PET-MAD-S 1.6 (machine-learned potential) run on orthorhombic ordered InSb0.25As0.75 (Pmm2) finished: cell volume (8 atoms) = 239.5 Å³, volume per atom = 29.94 Å³
DFT-r2SCAN run on orthorhombic BaAu2Zn3 (Cmcm) finished: cell volume (Z = 4) = 498.7 Å³
DFT-r2SCAN run on stannite-type Cu2HgSnS4 finished: cell volume (16 atoms) = 341.2 Å³
DFT-PBEsol run on C14 SrMg2 finished: cell volume = 365.2 Å³, number of atoms in the cell = 12
DFT-PBEsol run on rhombohedral AgInTe2 (R-3m) finished: cell volume (hexagonal axes) = 312.4 Å³, number of atoms in the cell = 12
DFT-r2SCAN run on rhombohedral ScBO (R-3m) finished: cell volume (hexagonal axes, Z = 6) = 197.1 Å³
DFT-r2SCAN run on rhombohedral Ca3WO6 (R3) finished: cell volume (hexagonal axes) = 399.3 Å³, number of atoms in the cell = 30, volume per atom = 13.31 Å³
PET-OMat-S (machine-learned potential) run on rhombohedral Nb3Co2Mo2 (R-3m) finished: cell volume (hexagonal axes, 21 atoms) = 325.1 Å³, volume per atom = 15.48 Å³
DFT-PBEsol run on BaPdIn (P-6m2) finished: cell volume = 86.81 Å³, number of atoms in the cell = 3
vdW-DF3-opt2 run on orthorhombic HfVNi4Si4 (Cmmm) finished: cell volume (20 atoms) = 258.3 Å³, volume per atom = 12.91 Å³
HSEsol run on monoclinic Cd11Zn4AlPTe15 (Cm) finished: cell volume (64 atoms) = 2008 Å³
r²SCAN+SOC run on tetragonal rutile SnO2 finished: cell volume (6 atoms) = 72.50 Å³, volume per atom = 12.08 Å³
PBE+D3(BJ) run on TaNbW2S8 (Pmm2) finished: cell volume = 216.7 Å³, number of atoms in the cell = 12
vdW-DF-cx run on cubic Mg2Pb (Fm-3m) finished: cell volume (Z = 4) = 322.6 Å³
DFT-PBEsol run on rhombohedral K2ZnGeCl6 (R3) finished: cell volume (hexagonal axes, 30 atoms) = 928.3 Å³, volume per atom = 30.94 Å³
GFN1-xTB (tight binding) run on rhombohedral CSi3 (R3m) (remark: doubtful: it relaxed to a cell whose proportions differ from the given one's by over 8%) finished: cell volume (hexagonal axes) = 195.2 Å³, number of formula units Z = 3, volume per atom = 16.27 Å³